{"formula": "Ba₂LaWO₆", "sg": "P2₁/c", "xc": "r2SCAN+U", "mean spins with what they induce (W) [μB]": 1}
{"formula": "GdHO", "sg": "F4̄3m", "xc": "DFT-r2SCAN", "mean spins with what they induce (Gd) [μB]": 7}
{"formula": "Ba₂CaNi₃F₁₂", "sg": "R3̄m", "xc": "r2SCAN+U", "mean spins with what they induce (Ni) [μB]": 2}
{"formula": "Mg₂Al₃TiS₈", "sg": "R3̄m", "xc": "DFT-r2SCAN", "mean spins with what they induce (Ti) [μB]": 1}
{"formula": "K₄NiBr₆", "sg": "R3̄c", "xc": "r2SCAN+U+rVV10", "mean spins with what they induce (Ni) [μB]": 2}
{"formula": "HgZnNiF₆", "sg": "P3̄1c", "xc": "r2SCAN+U", "mean spins with what they induce (Ni) [μB]": 2}
{"formula": "CuVP₂S₆", "sg": "P1", "xc": "r2SCAN+rVV10", "mean spins with what they induce (V) [μB]": 2}
{"formula": "Cs2MnV2O6Cl2", "sg": "Cmm2", "xc": "r2SCAN+U", "mean spins with what they induce (Mn) [μB]": 5}
{"formula": "Sr₂CoWO₆", "sg": "P2₁/c", "xc": "r2SCAN+U", "mean spins with what they induce (Co) [μB]": 3}
{"formula": "Ca₂PtN₂", "sg": "I4/mmm", "xc": "DFT-r2SCAN", "mean spins with what they induce (Pt) [μB]": 1.49}
{"formula": "Ba₂HfIrO₆", "sg": "Fm3̄m", "xc": "DFT-r2SCAN", "mean spins with what they induce (Ir) [μB]": 0.99}
{"formula": "KTc₂O₂F₉", "sg": "P2/c", "xc": "r2SCAN+rVV10", "mean spins with what they induce (Tc) [μB]": 1}
{"formula": "V4Mn3Fe", "sg": "Pmmm", "xc": "DFT-r2SCAN", "mean spins with what they induce (Fe) [μB]": 2.43}
{"formula": "RbGdS₂", "sg": "R3̄m", "xc": "r2SCAN+rVV10", "mean spins with what they induce (Gd) [μB]": 7}
{"formula": "Ac₂CuGaO₆", "sg": "P4/mmm", "xc": "DFT-r2SCAN", "mean spins with what they induce (Cu) [μB]": 1.12}
{"formula": "Na₂CoPt₂O₆", "sg": "C2/m", "xc": "r2SCAN+U", "mean spins with what they induce (Co) [μB]": 3}
{"formula": "Rb₂CuBrCl₃", "sg": "Aea2", "xc": "r2SCAN+U+rVV10", "mean spins with what they induce (Cu) [μB]": 1}
{"formula": "AuSb₂H₄F₁₆", "sg": "P1̄", "xc": "r2SCAN+rVV10", "mean spins with what they induce (Au) [μB]": 1}
{"formula": "RbIrTeO₆", "sg": "P312", "xc": "DFT-r2SCAN", "mean spins with what they induce (Ir) [μB]": 2}
{"formula": "RhPt2Cu", "sg": "P4/mmm", "xc": "DFT-r2SCAN", "mean spins with what they induce (Rh) [μB]": 1.1, "mean spins with what they induce (Pt) [μB]": 0.34}